Simulation summary

Q: What does PET-OMAD-S (machine-learned potential) give for C (space group Fd-3m) (+1.6% uniaxial strain along [001], other dimensions held)?
A: The frequency of the lowest Γ-point optical mode (negative values denote imaginary frequencies) is 1253 1/cm.

Q: What does GGA-PBEsol give for TiGa2 (space group I4/mmm, tetragonal)?
A: The frequency of the lowest Γ-point optical mode (negative values denote imaginary frequencies) is 102.3 1/cm.

Task: estimate the GGA-PBEsol result for niccolite (NiAs) (at 5 gigapascals).
Answer: frequency of the lowest Γ-point optical mode (negative values denote imaginary frequencies) 125.5 1/cm

Task: estimate the GGA-PBE result for SrBi2O6 (space group P-31m, trigonal).
Answer: frequency of the lowest Γ-point optical mode (negative values denote imaginary frequencies) 71.14 1/cm

Q: What does PET-OMat-S (machine-learned potential) give for TiNbCu2 (space group Pmmm, orthorhombic)?
A: The frequency of the lowest Γ-point optical mode (negative values denote imaginary frequencies) is 115.4 1/cm.

Q: What does MACE-MPA-0 (machine-learned potential) give for HfZrMo2N4 (space group P4/mmm, tetragonal)?
A: The frequency of the lowest Γ-point optical mode (negative values denote imaginary frequencies) is -80.31 1/cm.

Q: What does GGA-PBEsol give for Al2AsSb (space group P-4m2, tetragonal) (at 4 gigapascals)?
A: The frequency of the lowest Γ-point optical mode (negative values denote imaginary frequencies) is 61.10 1/cm, the Tr(κ_L)/3 at 300 K is 30.44 W/(m·K), the basal-plane (⊥ c) lattice thermal conductivity at T = 300 K is 31.97 W/(m·K), the phonon thermal conductivity along the c-axis at 300 K is 27.39 W/(m·K) and the average lattice thermal conductivity of the isotopically pure crystal at 300 K is 30.88 W/(m·K).

Q: What does GGA-PBEsol give for TaIrCo2 (space group P4/mmm, tetragonal)?
A: The frequency of the lowest Γ-point optical mode (negative values denote imaginary frequencies) is 127.7 1/cm, the basal-plane resistivity due to electron-phonon scattering at 300 K is 13.90 μΩ·cm, the c-axis resistivity due to electron-phonon scattering at 300 K is 10.90 μΩ·cm, the λ is 0.229 and the electron MFP at 300 K is 9.466 nm.